Computed values

## Pt3Tl2SeS (R3m)
BLYP results
electronic density of states near the Fermi level (within about 0.2 eV): 0.663 states/eV per atom